Simulation summary

- NiZrP in P63/mmc: r²SCAN permittivity at 633 nm (ε1) 6.0, permittivity at 633 nm (ε2) 15
- PdK2C2 in P-3m1: HSE magnetic moment 0.0 μB per atom
- NiGaAtO6 in P-31c: r²SCAN+U electron density of states mass 0.33 m_e, effective density of conduction states at 300 K 4.7e+18 per cm³, distance to the next conduction band of its spin 0.80 eV, hole mass 3.3 m_e, hole density of states mass 7.2 m_e, effective density of valence states at 300 K 4.9e+20 per cm³
- FeAgF5 in C2/c: r²SCAN+U elastic constant (C44) 5.1 GPa, elastic constant (C55) 26.2 GPa, elastic constant (C66) 16.3 GPa, elastic constant (C15) -13.8 GPa, elastic constant (C25) 23.0 GPa, elastic constant (C35) -16.2 GPa
- Re3W6Ti in P4/mmm: r²SCAN bulk modulus 315 GPa
- CdBaOSe in P63mc: r²SCAN (remark: without LO-TO splitting) highest zone-center phonon 510 cm⁻¹
- ZnCuNiV in P4mm: r²SCAN (remark: The state that began with all its spins parallel has lost its moments, and lies 44 meV per spin above this order in r2SCAN, which is far less than parallel spins do in the model. So its spins don't follow the model, and none of these values can be relied on) mean spins with what they induce (V) 1.38 μB
- CrHP2O7·7H2O in P-1: r²SCAN+U+rVV10 electrons per atom (filled shells, Cr 3d) 4.0, band centre from the valence band top (filled shells, Cr 3d) -2.01 eV, electrons per atom (filled shells, H 1s) 0.4, band centre from the valence band top (filled shells, H 1s) -7.32 eV, electrons per atom (filled shells, P 3p) 1.1, band centre from the valence band top (filled shells, P 3p) -5.78 eV
- Nb4SnC2S in P-6m2: r²SCAN mean Bader charge (Nb) 1.42 e, mean Bader charge (Sn) -0.66 e, mean Bader charge (C) -1.89 e, mean Bader charge (S) -1.26 e
- V2In in I4/mmm, (100) surface, 6.3 Å film: r²SCAN density of states within about 0.2 eV of the Fermi level 1.228 states/eV per atom
- Cu3As0.5Sb0.5Se4 in I-42m, randomly substituted solid solution: r²SCAN mean nearest neighbour distances (As–Se) 2.47 Å, mean nearest neighbour distances (Sb–Se) 2.60 Å
- IrRu3Hf4 in I4/mmm: r²SCAN absorption of a small sphere in water (400 to 700 nm) 12 μm²/μm³, absorption of a small sphere in water (700 to 1350 nm) 6.5 μm²/μm³
- BaCa(BO3)F (BCBF) in Cm: r²SCAN largest longitudinal e 0.72 C/m², size of hydrostatic d 3.4 pC/N, largest thickness coupling k2 3.7 %
- full-Heusler Co2FeGe: HSE lowest optical phonon at the zone centre (negative if imaginary) 206.7 cm⁻¹
- I2Cl in C2: r²SCAN+rVV10 electron density of states mass 1.4 m_e, effective density of conduction states at 300 K 4.1e+19 per cm³, distance to the next conduction band 0.36 eV, hole mass 1.9 m_e, hole density of states mass 7.2 m_e, effective density of valence states at 300 K 4.8e+20 per cm³
- NiNb2Te6 in C2/m: r²SCAN+rVV10 electrons per atom (filled shells, Ni 3d) 8.9, band centre from the Fermi level (filled shells, Ni 3d) -1.74 eV, electrons per atom (filled shells, Nb 4d) 4.3, band centre from the Fermi level (filled shells, Nb 4d) -2.54 eV, electrons per atom (filled shells, Te 5s) 1.8, band centre from the Fermi level (filled shells, Te 5s) -11.38 eV
- Na3PbIn3O8 in R-3m: r²SCAN mean Bader basin volume (Na) 8.4 Å³, mean Bader basin volume (Pb) 13.6 Å³, mean Bader basin volume (In) 12.1 Å³, mean Bader basin volume (O) 15.8 Å³
- Ca3AsCl3 in Pm-3m, H in an interstitial position: r²SCAN+rVV10 with HSE06 band edges (remark: further charges may be stable) transition level above valence band (+1/-1) 1.32 eV, transition level below conduction band (+1/-1) 1.40 eV
- Zn2Ni9Ge in P4/mmm: r²SCAN quadrupole coupling size (Ge) 0.930 MHz, highest NQR line (Ge) 0.155 MHz
- Mn3Ta3C in P4/mmm: PBEsol+DMFT at 600 K with a fixed double counting, paramagnetic paramagnet's gap by DMFT 0.0 eV, instantaneous local moment by DMFT 3.5 μB, lasting local moment by DMFT 3.23 μB
- YScAl4 in F-43m: r²SCAN elastic constant (C11) 193 GPa, elastic constant (C12) 38.1 GPa, elastic constant (C44) 65.2 GPa
- ZnMgBa6O8 in R32: HSE lowest optical phonon at the zone centre (negative if imaginary) 51.92 cm⁻¹
- Bi2Tc2O7 in Fd-3m, (111) surface: r²SCAN+rVV10 (remark: may be polar) surface energy 1.3 J/m²
- ZnAuBa in P63/mmc: r²SCAN permittivity at 633 nm (ε1) -7.1, permittivity at 633 nm (ε2) 13